Computed values

At the r²SCAN, harmonic level, TiVB3 (Cmcm) shows a top of the phonon spectrum by r2SCAN of 905 cm⁻¹, a lowest phonon among the waves that double the cell (negative if imaginary) by r2SCAN of 112 cm⁻¹, a ratio of the lowest phonon gap's upper edge to its lower (1 if there is no gap) by r2SCAN of 1.21 and a harmonic heat capacity per volume at 298 K by r2SCAN of 2.898 MJ/(m³·K).

According to r²SCAN, harmonic, Nb2CS MAX phase (#194) has a top of the phonon spectrum by r2SCAN of 646 cm⁻¹, a lowest phonon among the waves that double the cell (negative if imaginary) by r2SCAN of 57 cm⁻¹, a ratio of the lowest phonon gap's upper edge to its lower (1 if there is no gap) by r2SCAN of 1.05 and a harmonic heat capacity per volume at 298 K by r2SCAN of 2.466 MJ/(m³·K).